Simulation summary

formula	symmetry	system	method	remark	result
C9H6FNO3S	P-1	-	rVV10	-	direction-averaged hole mass m_h (harmonic mean) 3.370 m_0
LaGaIn2O6	R-3	-	HSE06	doubtful	direction-averaged hole mass m_h (harmonic mean) 1.735 m_0
K2SnH6	P-3m1	-	r2SCAN+D3(BJ)	-	direction-averaged hole mass m_h (harmonic mean) 0.765 m_0
C12H10Cl2HgN2O4	P-1	under biaxial strain of -4.5% in the (001) plane	LDA	doubtful	direction-averaged hole mass m_h (harmonic mean) 2.905 m_0
C6H14N2Te10	P-1	-	r2SCAN+D3(BJ)	doubtful	direction-averaged hole mass m_h (harmonic mean) 1.214 m_0
La2Hf2O5Se2	I4/mmm	under biaxial strain of +1.5% in the (001) plane	PBEsol	-	direction-averaged hole mass m_h (harmonic mean) 0.545 m_0; strain-induced change in total energy 5.333 meV atom⁻¹; average in-plane normal stress (+ tensile, − compressive) 3.258 GPa
GaSeF	P21/m	-	LDA	doubtful	direction-averaged hole mass m_h (harmonic mean) 0.523 m_0
rubidium carbodiimide	C2/m	-	PBEsol	doubtful	direction-averaged hole mass m_h (harmonic mean) 2.392 m_0
Ag2MgSiSeTe3	Cm	-	r2SCAN	doubtful	direction-averaged hole mass m_h (harmonic mean) 0.322 m_0
CsLaSe2	P-3m1	-	WC	-	direction-averaged hole mass m_h (harmonic mean) 0.651 m_0
Al5Bi2AsSe3	Pmm2	-	MS1	-	direction-averaged hole mass m_h (harmonic mean) 0.259 m_0; ΔH_mix relative to Al5As3Se3 (Pmm2) and Al5Bi3Se3 (Pmm2) 17.89 meV atom⁻¹
Mg2SnSiAs4	I-4	-	PBEsol	-	direction-averaged hole mass m_h (harmonic mean) 0.238 m_0; polycrystalline shear modulus in the Voigt-Reuss-Hill approximation 24.11 GPa; E_Hill 63.29 GPa; C11 82.00 GPa; C12 43.37 GPa
C3H6N8	P-1	at 1.5 GPa	rVV10	doubtful	direction-averaged hole mass m_h (harmonic mean) 2.791 m_0
Mg2CdZnO4	P-4m2	-	PBEsol	doubtful	direction-averaged hole mass m_h (harmonic mean) 0.705 m_0
SrZn2Cl4F2	C2/m	-	r2SCAN	doubtful	direction-averaged hole mass m_h (harmonic mean) 2.119 m_0
InGa4PAs4	Imm2	-	PBEsol+D3	-	direction-averaged hole mass m_h (harmonic mean) 0.082 m_0
KHSO3	P-1	-	PBEsol	doubtful	direction-averaged hole mass m_h (harmonic mean) 4.320 m_0
SrCaCu4O4	I-4m2	+6.75% [100]/[001] shear strain	mBJ	doubtful: the cells may differ in a second way, such as a distortion that only some of them made, so their differences needn't come from the stated change	direction-averaged hole mass m_h (harmonic mean) 4.629 m_0
C4H9Cl2F3O3PSeSb	P21/c	on the lattice of C4H9Cl2F3O3PSSb	r2SCAN+D3(BJ)	doubtful: two programs disagree under rVV10	direction-averaged hole mass m_h (harmonic mean) 3.134 m_0
GeSn2SiO8	Cmm2	-	PBEsol	-	direction-averaged hole mass m_h (harmonic mean) 1.476 m_0; polycrystalline shear modulus in the Voigt-Reuss-Hill approximation 116.6 GPa; E_Hill 296.8 GPa; Poisson's ratio (Hill) 0.273; longitudinal wave velocity of the polycrystalline aggregate 7.731 km s⁻¹
KAg3ZrSe4	P-43m	-	TASK	-	direction-averaged hole mass m_h (harmonic mean) 0.804 m_0
MgPb4S2Se3	R3m	-	r2SCAN	-	direction-averaged hole mass m_h (harmonic mean) 0.182 m_0
CaSn2O5	C2/c	-	GLLB-SC	-	direction-averaged hole mass m_h (harmonic mean) 2.181 m_0
lead zinc tungstate	I4/m	-	PBEsol	doubtful	direction-averaged hole mass m_h (harmonic mean) 0.591 m_0